Computed values

| compound | functional | VBO (Si<sub>3</sub>Ge − NaO) [eV] | CBO (Si<sub>3</sub>Ge − NaO) [eV] |
|---|---|---|---|
| Si<sub>3</sub>Ge(112) [diamond structure (110)]/NaO(10-10) interface | r2SCAN+rVV10 with HSE06 band edges | 2.35 | -0.80 |